{"formula": "Al4N3P", "sg": "#215", "xc": "r2SCAN meta-GGA", "lowest optical phonon at the zone centre (negative if imaginary) [cm⁻¹]": 255.4, "mean lattice thermal conductivity at 300 K [W/(m K)]": 73.11, "mean lattice thermal conductivity at 300 K with a single isotope of each element [W/(m K)]": 73.13}